First-principles data

Compound; Space group; Theory; Orbital moment μ_L of Ni for spins parallel to the c axis [μB]; m_L(Ni) with spins along the a direction [μB]
CoNiZnAl; P4mm; r2SCAN+SOC; 0.002; 0.010